Simulation summary

At the PET-OMat-S (machine-learned potential) level, In₂Ga₄As₃Sb₃ in #156 shows a conventional cell volume (12 atoms) of 346.1 Å³.
At the TM level, HfVW in #156 shows a conventional cell volume of 49.94 Å³ and a number of atoms in the cell of 3.
At the r2SCAN level, CdAl₄P₄Se in #160 shows a conventional cell volume (hexagonal axes, Z = 3) of 654.9 Å³.
At the PBEsol level, MgHf2O5 in Cmcm shows a conventional cell volume (32 atoms) of 422.2 Å³.